KBH4 (#137), native H interstitial by r2SCAN with HSE06 band edges → zero-phonon energy for hole capture at a centre of charge -1 4.43 eV, structural relaxation energy after a defect of charge -1 captures a hole 1.46 eV, emission peak energy for radiative hole capture in charge state -1 2.97 eV, FWHM at 300 K of the luminescence from hole capture by a centre of charge -1 0.73 eV